Computed values

r2SCAN run on Sr2ScPt4Zn3 (P-4m2, no. 115) finished: spectral reflectance R(λ) at 450 nm = 45 %, spectral reflectance R(λ) at 550 nm = 55 %, spectral reflectance R(λ) at 633 nm = 56 %, spectral reflectance R(λ) at 650 nm = 57 %
r2SCAN run on CuScSnS3 (Pnma) finished: effective mass of electrons = 1.10 mₑ
r2SCAN run on MgNi2RuC (P4/mmm) finished: nickel 3d occupation number per atom = 8.8, normalized first moment of the occupied Ni 3d projected density of states about E_F = -1.99 eV, ruthenium 4d occupation number per atom = 7.4, normalized first moment of the occupied Ru 4d projected density of states about E_F = -2.58 eV, carbon 2p occupation number per atom = 3.4, normalized first moment of the occupied C 2p projected density of states about E_F = -5.77 eV
r2SCAN run on VFe2Co (P4/mmm, no. 123) finished: Fermi-level DOS projected onto V 3d orbitals (per eV per V atom) = 1.00, Fermi-level DOS projected onto Fe 3d orbitals (per eV per Fe atom) = 0.96, Fermi-level DOS projected onto Co 3d orbitals (per eV per Co atom) = 0.40